{"formula": "CaScPt2", "sg": "P4/mmm, #123", "xc": "r2SCAN", "TCR at 300 K [% per K]": 0.35, "ρ(77 K) [μΩ-cm]": 1.5, "lowest 8 nm nanowire resistivity among the three axes at 300 K [μΩ-cm]": 12, "current-weighted carrier mean free path ℓ (300 K) [nm]": 15, "τ_Drude (300 K) [fs]": 17, "electronic thermal conductivity from the Wiedemann–Franz law at 300 K [W/(m K)]": 100}
{"formula": "KTlZn2P2", "sg": "P-3m1, #164", "xc": "HSE06", "formation energy per atom [eV/atom]": -0.3}